First-principles data

| Compound | Symmetry | Theory | Result |
|---|---|---|---|
| YPdSi3 | I4mm | r2SCAN | distance to the convex hull 106 meV/atom; cohesive energy (E_coh) 5.05 eV atom⁻¹; DOS(EF) 0.30 per eV per atom; band-structure Sommerfeld coefficient γ_band 3.50 mJ/(mol K²); theoretical density 5.39 g/cm³ |
| Co1 Pd1 Pt1 | C2/m, no. 12 | r2SCAN | distance to the convex hull 36 meV/atom; cohesive energy (E_coh) 4.90 eV atom⁻¹; DOS(EF) 0.78 per eV per atom; band-structure Sommerfeld coefficient γ_band 5.52 mJ/(mol K²); theoretical density 14.3 g/cm³; energy of formation including the spin-orbit interaction -0.061 eV atom⁻¹ |